Within DFT (r2SCAN), CoPd$_2$Pt$_6$ (#187) is found to have a g(E$_F$) of 1.11 per eV per atom.
Within r²SCAN+U and HSE06, Ca3ZnMnO6 (R-3c) is found to have a high-frequency dielectric constant of 4.16, an ionic part of the relative permittivity of 10.8, a refractive index (RI) of 2.04, an optical birefringence of 0.119, a sub-bandgap reflectance of 0.117 and an electronic part of the polarisability (α$_{el}$) of 15.6 Å³ per formula unit.
Mn$_4$Fe$_2$Sb$_3$ (#115) was studied in DFT (r2SCAN), where its electron occupation of the 5p subshell per antimony atom equals 4.1 and its centroid of the occupied Sb 5p PDOS (E$_F$ = 0) equals -3.92 eV.
MgCd2Sn2Se5 (R3m) was studied in DFT (r2SCAN), where its unit-cell parameter a equals 4.087 Å, its unit cell dimension c equals 50.28 Å, its density ρ equals 6.037 g cm⁻³ and its average nearest-neighbor distance equals 2.870 Å.
barium antimonate (#123) (-1% biaxial strain in the (001) plane) was studied in DFT (PBEsol), where its wavenumber of the lowest-lying optical phonon at the Brillouin zone centre (negative if imaginary) equals 112.5 1/cm.
LaB3O6 (C2/c) was studied in hybrid DFT (HSE06), where its calculated minimum direct energy gap equals 7.40 eV and its calculated band gap including spin-orbit coupling equals 7.40 eV.
Within GAM, Zn$_2$GeSiN$_4$ (#82) is found to have a volume of 11 A^3/atom.
Within DFT (r2SCAN), Sm$_2$Zn(SO$_4$)$_2$(TeO$_3$)$_2$ (#2) is found to have a principal component of the electric field gradient at the zinc site of 4.44 ×10²¹ V/m², an electric field gradient asymmetry η at the zinc nucleus of 0.99, a magnitude of C$_Q$(Zn) of 13.1 MHz, a highest Zn NQR frequency of 3.47 MHz, a principal component of the electric field gradient at the tellurium site of -49.0 ×10²¹ V/m² and an electric field gradient asymmetry η at the tellurium nucleus of 0.15.
ilmenite nickel(II) titanate (at 8 GPa) was studied in HLE17, where its hole eff. mass (directional harmonic avg.) equals 1.588 m₀ and its highest spin magnetic moment among all atomic sites equals 1.571 μB. In experiments on NiTiO3 (R-3) at ambient pressure, the ordered moment is 2.3 μB (for Ni, neutron diffraction).
Within r²SCAN+rVV10, SrLaAsTe (#160) (at 600 K) is found to have an ω at 50% κ$_{ph}$ accumulation of 58 1/cm and an ω at 90% κ$_{ph}$ accumulation of 100 1/cm.
Ca2ZrTiGe2O10 (P-1) was studied in DFT (r2SCAN), where its dimensionless Fröhlich hole–phonon coupling constant equals 4.78, its E$_{bind}$ of the hole polaron equals 381 meV and its averaged LO-phonon energy E$_{LO}$ equals 74 meV.
Within DFT (r2SCAN), PtAsP (P21/c) is found to have an electron occupation of the 3p subshell per phosphorus atom of 3.5 and a centroid of the occupied P 3p PDOS (E$_F$ = 0) of -4.61 eV.
NiSc$_7$Br$_{12}$ (#148) was studied in r²SCAN+rVV10, where its N$_V$ (300 K) equals 1.3e+20 cm^-3, its energy separation to the next valence band of the same spin equals 0.38 eV and its separation of the valence-band edges of the two spin channels equals 0.46 eV.
Nb3Co4Ga2 (P-3m1) was studied in r²SCAN with spin–orbit coupling, where its spin magnetisation equals 0.47 T.
Within r²SCAN+rVV10 with HSE06 band edges, a H vacancy in AgVO$_3$·H$_2$O (#62) (remark: further charges may be stable) is found to have a charge-state transition level (0/-) referenced to the VBM of 1.30 eV and a charge-state transition level (0/-) under the CBM of 2.03 eV.
Within r²SCAN+U, BaCrF$_6$ (#12) is found to have an E above hull of 0.0 meV atom⁻¹ and a density ρ of 4.53 g cm⁻³.